First-principles data

compound	space group	case	functional	remark	result
Cr3O5	C2/c	-	r2SCANh	-	calculated lowest direct bandgap 0.94 eV; D_calc 5.03 g/cm3
Ba2Mg0.5Zn0.5TeO6	Fm-3m	random solid solution	HSE	-	calculated fundamental gap including spin–orbit effects 3.21 eV; calculated Eg bowing factor 0.33 eV
Ni4IrZn5	P4/mmm	-	r²SCAN	-	closest Ni–Zn contact distance 2.47 Å; closest Ir–Zn contact distance 2.58 Å
alpha-Bi2O2(SeO3)	Aem2	Sn on Bi's site, site 4c at 0.38 0.25 0.47	r2SCAN+rVV10 with HSE06 band edges	-	zero-phonon transition energy for electron capture by the q = 0 defect 2.34 eV; relaxation energy for electron capture in charge state 0 1.22 eV; mean phonon energy ħω for electron capture at q = 0 46 meV; Huang–Rhys factor S (lower bound, electron capture, q = 0) 26.6; classical energy barrier to non-radiative electron capture by the defect in charge state 0 0.26 eV; emission maximum assuming radiative electron capture by a center of charge 0 1.12 eV
Mn6Ga6AlSi5	P4mm	-	r²SCAN	-	calculated band gap 0.00 eV
Y3Ni7Cu2	R-3m	-	r²SCAN	metallic, and in good metals electrons carry most of the heat	bulk modulus divided by modulus of rigidity 2.65; longitudinal sound velocity 5.19 km s⁻¹; transverse sound velocity 2.60 km s⁻¹; mean sound velocity vm 2.92 km s⁻¹; Debye temperature θD 358 K; κ_min 0.98 W/m·K
Sr4N2Te	Cmcm	-	r2SCAN+rVV10	-	electron effective mass m* 0.40 m₀
NaInGe	F-43m	-	r²SCAN	-	DOS at EF 0.011 per eV per atom
VNi2Ga contact to 4H-SiC(0001)	-	-	r2SCAN with HSE06 band edges	this method failed its lab check	n-type Schottky barrier 0.79 eV; p-type Schottky barrier 2.35 eV
ScHf5	Cm	-	r²SCAN	-	mean atoms-in-molecules (AIM) charge on Sc 1.20 e; mean atoms-in-molecules (AIM) charge on Hf -0.24 e
CaMoF5	P21/c	-	r2SCAN+U	-	elastic stiffness constant C46 15.6 GPa
RbAuBrCl2	C2/m	-	r2SCAN+rVV10	-	mean atoms-in-molecules (AIM) charge on Rb 0.88 e; mean atoms-in-molecules (AIM) charge on Au 0.54 e; mean atoms-in-molecules (AIM) charge on Br -0.47 e; mean atoms-in-molecules (AIM) charge on Cl -0.47 e